Computed values

| compound | symmetry | system | method | result | experiment |
|---|---|---|---|---|---|
| Ra2CdRuO6 | Fm-3m | - | r2SCAN meta-GGA | calculated fundamental gap including spin–orbit effects 0.00 eV | - |
| Mg5RhAu6 | Immm | - | r2SCAN meta-GGA | calculated fundamental gap including spin–orbit effects 0.00 eV | - |
| Na4CdU3N8 | R-3m | - | HSE06 hybrid DFT | calculated fundamental gap including spin–orbit effects 1.93 eV | - |
| Ca5Ag2Sb | I4/mcm | - | r2SCAN meta-GGA | calculated fundamental gap including spin–orbit effects 0.00 eV | - |
| LaMg3Ir | P2_1/m | - | r2SCAN meta-GGA | calculated fundamental gap including spin–orbit effects 0.00 eV | - |
| KPd2Bi2 | C2/m | - | r2SCAN+rVV10 | calculated fundamental gap including spin–orbit effects 0.00 eV | - |
| AgBi2 | C2/m | - | r2SCAN+rVV10 | calculated fundamental gap including spin–orbit effects 0.00 eV | AgBi2 (phase not stated): band gap 0 eV (a metal, no gap) |
| ZrIr4Si2 | Pnma | - | r2SCAN meta-GGA | calculated fundamental gap including spin–orbit effects 0.00 eV | - |
| Zr6Bi2Te | Amm2 | - | r2SCAN meta-GGA | calculated fundamental gap including spin–orbit effects 0.00 eV | - |
| m = 8 monophosphate tungsten bronze W4O10(PO4) | - | - | r2SCAN meta-GGA | calculated fundamental gap including spin–orbit effects 0.00 eV | - |
| Ti4ZnSnN2 | P-6m2 | - | r2SCAN meta-GGA | calculated fundamental gap including spin–orbit effects 0.00 eV | - |
| BAs0.108P0.892 | F-43m | random substitutional alloy | HSE06 hybrid DFT | calculated fundamental gap including spin–orbit effects 1.92 eV; calculated band-gap bowing 0.10 eV | - |